DFT results

Calculations on Ba1 O6 Ru1 Sb2 Sr2 in P3m1, #156 (+3% biaxial strain in the (0001) plane) with PBEsol+DMFT yield an electronic heat capacity coefficient of 8.65 mJ/(mol K²).

With r²SCAN, we obtain for the Ca-Au-In compound Ca4AuIn in C2/c, #15 a distance to the convex hull of 77 meV/atom, an E_coh per atom of 2.86 eV per atom, a density of states at the Fermi level of 0.70 per eV per atom, an unrenormalised electronic heat capacity coefficient of 9.96 mJ/(mol K²), a crystallographic density D_x of 3.97 g/cm³ and a SOC-corrected formation energy of -0.509 eV per atom.

Calculations on tungsten (W) in Pm-3n, #223 with r²SCAN yield a specific heat c at T = 300 K of 0.131 J g⁻¹ K⁻¹ and an electronic heat capacity of 0.2 J/(mol K).

With r2SCAN+D4, harmonic, we obtain for silicon monoselenide (SiSe) in Cmc21, #36 a ratio of upper to lower edge energy of the lowest-energy phonon gap with the r2SCAN meta-GGA (taken as 1 if gapless) of 1.04, a zero-point energy (ZPE) calculated with r2SCAN of 45.6 meV/atom and a DFT (r2SCAN) vibrational entropy at T = 298 K of 60.2 J/(mol K).